Calculated properties

Rb2K3InBr6 (C2/m) by r2SCAN+rVV10 → hull distance 21 meV per atom, cohesive energy per atom 3.09 eV atom⁻¹, density 3.33 g cm⁻³
KMgInI4 (P21/m) by r2SCAN+rVV10 → hull distance 45 meV per atom, cohesive energy per atom 2.71 eV atom⁻¹, density 3.99 g cm⁻³, DFT+SOC formation energy -1.094 eV atom⁻¹